BaHgGeSe4 in Ama2 by r2SCAN+rVV10 → formation energy -0.95 eV/atom
ThCoBi in F-43m, temperature: 900, bands: hse06, carriers: holes, doping: 19 by r2SCAN's bands fitted to HSE06's (with spin-orbit coupling) → band gap of the bands used, in HSE06 with spin-orbit coupling 0.97 eV
Sr7PdGa16Te16Se16(101) surface in P2 by r2SCAN → surface energy 0.23 J/m2
amorphous Si0.37Sb0.2Te0.43 by r2SCAN+rVV10 (remark: a learned potential made the glass; its conductivities tend to be high) → Cahill-Pohl minimum thermal conductivity at 300 K 0.30 W/(m K), Cahill-Pohl minimum thermal conductivity at high temperature 0.31 W/(m K), longitudinal speed of sound 2.64 km/s, transverse speed of sound 1.47 km/s
Ta2O5 in C2/m by r2SCAN → electron density of states mass 0.87 m_e, effective density of conduction states at 300 K 2e+19 per cm³, distance to the next conduction band 0.88 eV, hole mass 1.5 m_e, hole density of states mass 1.6 m_e, effective density of valence states at 300 K 4.9e+19 per cm³
ZrZn22 in Fd-3m by r2SCAN → unscreened plasma energy of free electrons 3.64 eV, lowest plasmon 13.68 eV, plasmonic quality −ε1/ε2 at 633 nm 0.35, sunlight absorbed by an opaque piece 28 %, daylight through a 10 nm film 9 %, mean interband ε2 from 800 to 2500 nm 68
Mg2ZnS2Te in Cmc21 by PET-OMAD-S+D3(BJ) (machine-learned potential) → formation energy -1.05 eV/atom
Ag4(SO4)Te in P213 by r2SCAN → bulk over shear modulus 2.74, longitudinal sound speed 3.16 km/s, transverse sound speed 1.57 km/s, mean sound speed 1.76 km/s, Debye temperature 205 K, minimum lattice thermal conductivity 0.54 W/(m K)
melilite-type Ca2MgGe2O7 by r2SCAN → elastic constant (C11) 113 GPa, elastic constant (C12) 96.8 GPa, elastic constant (C13) 48.2 GPa, elastic constant (C33) 157 GPa, elastic constant (C44) 8.1 GPa, elastic constant (C66) 53.2 GPa
Mg3Ag8 in C2/m by r2SCAN → absorption of a small sphere in water (400 to 700 nm) 29 μm²/μm³, absorption of a small sphere in water (700 to 1350 nm) 0.79 μm²/μm³
RbTl2U3Se8 in Cm by r2SCAN+rVV10 → states at the Fermi level 0.11 per eV per atom
ordered Hf0.5Zr0.5O2 in Pc, Y at the Hf position paired with Y at the Hf position, alloy in an ordered configuration by HSE06 (remark: the host may rearrange around Y_Hf–Y_Hf(+2); the host may rearrange around Y_Hf(+1)) → binding energy (positive if they attract) (Fermi level at the host's own trapped hole's level) 0.23 eV
KCo4(PO4)3 in Pnnm by r2SCAN+U → field gradient Vzz (K) 2.51 ×10²¹ V/m², field gradient's asymmetry (K) 0.66, quadrupole coupling size (K) 3.65 MHz, highest NQR line (K) 1.95 MHz
Sc3PSe2 in Immm by r2SCAN → mean Bader basin volume (Sc) 11.1 Å³, mean Bader basin volume (P) 28.0 Å³, mean Bader basin volume (Se) 28.9 Å³
Ge7Si25 in P1, (001) surface, ending in GeSi3 over GeSi3 and 4 Si, from the bulk band edges by HSE06 → surface electron affinity 4.10 eV
Gd3AlC in Pm-3m by r2SCAN → strongest Raman line efficiency 0 ×10⁻⁹ per cm per sr, total Raman efficiency 0 ×10⁻⁹ per cm per sr
SrGeTeO6 in P312, electrons as charge carriers by HSE06+SOC → Seebeck coefficient at 600 K (doping 1e+18 per cm³) -487 μV/K, Seebeck coefficient at 600 K (doping 1e+19 per cm³) -292 μV/K, Seebeck coefficient at 600 K (doping 1e+20 per cm³) -120 μV/K
cubic Sc2O3 in Ia-3, F at the O position paired with Si at the Sc position by HSE06 → binding energy (positive if they attract) (Fermi level at the host's own trapped hole's level) 0.20 eV, binding energy (positive if they attract) (Fermi level at mid-gap) 0.20 eV, binding energy (positive if they attract) (Fermi level at the conduction band's bottom) 1.06 eV, binding energy (positive if they attract) (between neutral defects) 1.45 eV
Ni3Sn-type ZrNi3 by r2SCAN → bulk modulus 188 GPa
VMo4Si3 in I4/mcm, (301) surface by r2SCAN → surface energy 2.76 J/m2
amorphous B0.55Ge0.23P0.22O1.835 by r2SCAN+rVV10 (remark: a learned potential made the glass) → density 2.586 g/cm³, Young's modulus 40.330 GPa, mean coordination of the cations 3.615, mean bond length 1.521 Å, formation energy -2.251 eV/atom
Hf2ZrIrAu2Ga3 in Amm2 by r2SCAN → nearest neighbours (Ir–Ga) 2.60 Å, nearest neighbours (Au–Ga) 2.61 Å, nearest neighbours (Hf–Ir) 2.73 Å, nearest neighbours (Zr–Ir) 2.77 Å
Zn4CoS5 in I-4, (120) surface by r2SCAN → surface energy 0.61 J/m2
NbV5Sb2 in P-4m2 by r2SCAN (remark: metallic, and in good metals electrons carry most of the heat) → bulk over shear modulus 2.17, longitudinal sound speed 6.10 km/s, transverse sound speed 3.26 km/s, mean sound speed 3.64 km/s, Debye temperature 435 K, minimum lattice thermal conductivity 1.1 W/(m K)
Zn3MnO4 in I-42m by HSE06 → calculated least direct gap 1.78 eV
GePb2Te3 in P-3m1, under an applied pressure of 4 GPa by HSE06 → change in volume -7.242 %
Dy3NTe3 in P21/c by r2SCAN+rVV10 shifted to the HSE06 gap → refractive index at 589 nm (along b) 3.21, refractive index at 589 nm (at 6° from c) 3.47, refractive index at 589 nm (nearly perpendicular to the bc plane) 3.79
ScPSe3S in P-1 by r2SCAN+rVV10 → bulk over shear modulus 1.69, longitudinal sound speed 3.24 km/s, transverse sound speed 1.86 km/s, mean sound speed 2.07 km/s, Debye temperature 212 K, minimum lattice thermal conductivity 0.46 W/(m K)
Ca6PtAg in Amm2, uniaxial ε_[010] = +2.25%, ε⊥ = 0 by r2SCAN → mean distance to the nearest neighbour 3.083 Å, shortest distance from Ag to its first shell of neighbours 3.155 Å, longest distance from Ag to its first shell of neighbours 3.344 Å
Ag24Mg7SnF48 in P-1 by r2SCAN → volume 13.4 Å³/atom
Cu2InBS4 in I-4, temperature: 600 K by r2SCAN → frequency below which heat is carried in 100 nm grains (50%) 50 cm-1, frequency below which heat is carried in 100 nm grains (90%) 75 cm-1
In7Ga8Al16SbO48 in P2 by HSE06 → magnetic moment 0.00 μB/atom